Calculations on cubic Co₂CrGa [Fm3̄m, #225] with MACE-MPA-0 (machine-learned potential) yield a unit cell volume (Z = 4) of 187.7 Å³.

With r²SCAN+rVV10, we obtain for monoclinic NaAsTe₂ [C2, #5] a unit cell volume (Z = 4) of 481.0 Å³.